Simulation summary

Compound & Space group & Theory & Remark & Direct-transition absorption onset at α = 1 × 10⁴ cm⁻¹ [eV] & Computed excess of the optical onset over the energy gap [eV] & Direct-transition absorption onset at α = 10 × 10⁴ cm⁻¹ [eV] & Direct absorption coefficient at 589 nm [per μm] & Ideal solar cell efficiency η (thickness L = 0.5 μm, direct absorption) [%] \\
\hline
Sr6HoSc(BO3)6 & R-3 & r2SCAN shifted to the HSE06 gap & 4f levels left out & 6.64 & 0.08 & 6.82 & 0.00 & 0.0 \\